Simulation summary

[DFT-r2SCAN] BaPtSb (P6_3/mmc): unit cell volume (6 atoms) = 179.3 Å³
[DFT-r2SCAN] Sc2HfZr3Al6 (P1): unit cell volume (24 atoms) = 459.0 Å³
[DFT-r2SCAN] Sr2NpO5(OH) (P1): unit cell volume = 147.2 Å³, number of formula units Z = 1
[DFT-PBE] GeInSbS4 (I-4m2): unit cell volume = 318.8 Å³, number of atoms in the cell = 14
[DFT-r2SCAN] SrHfN2 (P4/nmm): unit cell volume = 133.3 Å³, number of formula units Z = 2
[PET-OMat-S (machine-learned potential)] Au4Al5Ga3 (P-42m): unit cell volume = 227.5 Å³, number of formula units Z = 1
[SevenNet-l3i5 (machine-learned potential)] NaAg2YCl6 (R-3): unit cell volume (hexagonal axes, Z = 3) = 826.0 Å³, volume per atom = 27.53 Å³
[DFT-r2SCAN] KTiTe2 (P-3m1): unit cell volume (4 atoms) = 122.7 Å³